Ag3PtBr6F2 (C2/m) / r2SCAN+rVV10 / largest sphere-integrated spin magnetic moment 0.18 μ_B
monoclinic BiO2 (100)/monoclinic ScAl3N4 (010) [wurtzite (11-20)] / r2SCAN+rVV10 / interfacial work of separation 2.24 J m-2 / shortest interatomic distance across the interface 1.75 Å / potential step due to the interface dipole -0.418 eV
Cs2ThPbSeS3 (No. 6) / HSE06 / lowest optical phonon frequency at Γ (imaginary shown as negative) 32.53 cm^-1
Mg3(BO3)2 (No. 58) / RPBE / computed smallest valence-to-conduction band separation at the same k-point 5.34 eV
C12H12CaN2O8 (No. 14), C vacancy, on the 4e position, fractional coordinates 0.28, 0.58, 0.06 / r2SCAN+rVV10 with HSE06 band edges / zero-phonon transition energy for hole capture by the q = -1 defect 2.51 eV / reorganization energy for hole capture by the q = -1 defect 0.55 eV / avg. phonon energy (h⁺ capture at q = -1) 152 meV / classical nonradiative hole-trapping barrier (defect charge -1 before capture) 1.74 eV / luminescence band maximum for radiative capture of a hole by the defect with charge -1 1.96 eV / full width at half maximum of the emission band at 300 K for hole capture at charge -1 0.68 eV
Sr2Hf3S8 (No. 12), 600 K / r2SCAN+rVV10 / phonon thermal conductivity (κph) 1.8 W/(m·K) / lattice contribution to thermal conductivity in the isotopically pure limit 1.8 W/(m·K) / lattice thermal conductivity of a polycrystal with 100 nm grains 1.3 W/(m·K) / lattice thermal diffusivity 1.1 mm²/s / isochoric heat capacity per unit volume 1.61 MJ/(m³ K) / heat-capacity-weighted mean anharmonic linewidth relative to frequency (%) 4.4
β-Si3N4 (P63/m), vacancy of N next to a vacancy of Si / HSE06 / (−1/−3) level relative to the valence band maximum 2.40 eV / (−1/−3) level's depth below the conduction band minimum 3.37 eV
Ca6Mg5Al2Si11O36 (P1) / r2SCAN shifted to the HSE06 gap / n (λ = 589 nm, E at 41° to c) 1.66 / refractive index n at 47° from [100] (λ = 589 nm) 1.68 / n (λ = 589 nm, E at 49° to c) 1.69
LuAlO3 perovskite, conduction electrons / HSE06 + SOC / absolute Seebeck coefficient S(T = 600 K) at doping level N = 1e+18 cm⁻³ -480 uV/K / absolute Seebeck coefficient S(T = 600 K) at doping level N = 1e+19 cm⁻³ -286 uV/K / absolute Seebeck coefficient S(T = 600 K) at doping level N = 1e+20 cm⁻³ -125 uV/K
LiTeO2Br (No. 11) / r2SCAN+rVV10 / computed energy band gap 2.94 eV
Pb3Se2S (Immm) / r2SCAN+rVV10 / effective mass of holes in the b direction 0.15 m_0 / c-axis hole mass mh,c 0.15 m_0 / hole effective mass along the a axis 0.16 m_0
C9H15NOS (No. 2) / r2SCAN+rVV10 shifted to the HSE06 gap / direct absorption edge (α = 1 μm⁻¹) 4.70 eV / computed absorption onset relative to the band gap 0.13 eV / direct absorption edge (α = 10 μm⁻¹) 5.09 eV / α_direct at λ = 589 nm 0.00 per μm / limiting efficiency of a 0.5-micrometre-thick solar cell based on the direct absorption spectrum 0.0 %